Calculated properties

We ran HSE on the (001) surface of α-lanthanum disulfide [P2<sub>1</sub>/c, monoclinic] (outermost layer LaS, subsurface S, from the bulk band edges) and found that its surface ionization energy is 4.69 eV.
When the (101) surface of stannite-type GaZn<sub>2</sub>CuSe<sub>4</sub> (outermost layer half a plane of Cu, subsurface Se, from the bulk band edges) is calculated with r²SCAN, the surface ionization energy is 5.29 eV.